DFT results

crystal	space group	system	theory	remark	result
AlLuY2O	P4/mmm, #123	at p = 10 GPa	r²SCAN	-	mean atomic volume 18.7 Å³/atom
BiCoSc4	C2/c, #15	-	r²SCAN	-	E_form -0.39 eV/atom
CaSnI4	C2/m	-	LDA	-	mean atomic volume 37.9 Å³/atom
MoYN3	Pna2_1, #33	-	r²SCAN	-	incompressibility 168 GPa
InPd2Y2	P4/mbm, #127	neutral vacancy on the Pd sublattice (VPd), Pd-rich limit	r²SCAN	-	formation energy of the unrelaxed defect 1.69 eV; variation of the total magnetic moment 0.0 Bohr magnetons
PuTl2SbSe4	P2/m, #10	-	r2SCAN+rVV10	-	electron effective mass along the b axis 0.19 m_0; electron mass 4° off the [101] direction 0.20 m_0; electron mass 9° off the [10−1] direction 1.6 m_0
Zn3HfY2	C2/m, #12	-	r²SCAN	-	mean atomic volume 20.8 Å³/atom
InNaRb2I4	P2/m, #10	-	LDA	doubtful: it includes the strain energy of another functional's geometry	E_form -1.38 eV/atom
TiZr2S3Se3	R3, #146	under uniaxial strain of -1% in the [11-20] direction	HSE06+D3	-	average transverse strain 0.150 %
V3Zr3C2N4	P3m1, #156	-	r2SCAN+SOC	-	density of states within about 0.4 eV of the Fermi energy 0.514 states/eV per atom
hexagonal delafossite CuYO2	-	-	r²SCAN	-	E(VB) − E(VB−1) 0.00 eV
NiCa2Si3	Fmmm, #69	-	r²SCAN	-	imaginary part of the dielectric constant due to interband transitions at 3 eV 11; imaginary part of the dielectric constant due to interband transitions at 5 eV 8.2
TiP-type hafnium phosphide	-	-	r²SCAN	-	worst-axis ρ_0λ 39.3 ×10⁻¹⁶ Ω m²
Sn2AgNi3Sb	Cm, #8	biaxial ε_∥ = +3%, (100) plane	HISS	-	mean atomic volume 17.4 Å³/atom
CuNaCs2Cl6	Fm-3m, #225	-	r2SCAN+rVV10	-	per-atom electron population of the occupied Cs(5p) states 6.0; mean energy of the filled cesium 5p states measured from the valence band edge -5.74 eV; per-atom electron population of the occupied Cu(3d) states 9.1; mean energy of the filled copper 3d states measured from the valence band edge -3.29 eV; per-atom electron population of the occupied Cl(3p) states 5.6; mean energy of the filled chlorine 3p states measured from the valence band edge -1.29 eV
Sr2V3O8(OH)	P21/m	-	r2SCAN+U	-	theoretical smallest direct gap 1.67 eV
In9Ir2Ba	P6/mmm, #191	-	r²SCAN	-	temperature coefficient of resistance (TCR) at 300 K 0.34 % per K; volume resistivity at 77 K 7.3 μΩ cm; electrical resistivity ρ at 300 K of a 8 nm wire oriented along the most favourable of the three axes 55 μΩ cm; 300 K current-weighted mean free path of conduction electrons 14 nm; Drude lifetime τ_D at T = 300 K 18 fs; Wiedemann–Franz electronic thermal conductivity at 300 K 22 W/(m K)
VNi3 contact on GaN(0001)	-	-	r2SCAN with HSE06 band edges	this method failed its lab check	Φ_Bn 0.74 eV; Φ_Bp 2.41 eV
RuSbS	P21/c	holes	HSE06 + SOC	-	Seebeck coefficient S at T = 900 K and doping concentration 1e+18 cm⁻³ 729 μV K⁻¹; Seebeck coefficient S at T = 900 K and doping concentration 1e+19 cm⁻³ 532 μV K⁻¹; Seebeck coefficient S at T = 900 K and doping concentration 1e+20 cm⁻³ 338 μV K⁻¹; Seebeck coefficient S at T = 900 K and doping concentration 1e+21 cm⁻³ 165 μV K⁻¹
MgFeV(P2O7)2	P1	-	r2SCAN+U	-	Θ_CW -5.0 K
CuSc6TeSe	P-62m, #189	-	LDA	-	theoretical bandgap 0.00 eV
Pt8Rh2Fe	C2/m, #12	-	r²SCAN	-	magnetic moment 0.68 μ_B/atom
InNi2CoSb	P3m1, #156	-	mBEEF	-	density of states within about 0.2 eV of the Fermi energy 0.693 states/eV per atom
PtIrTiMg	I-4m2, #119	-	r²SCAN	-	Ti quadrupolar coupling constant C_Q (absolute value) 3.53 MHz; Ti NQR frequency ν_NQR (highest line) 0.757 MHz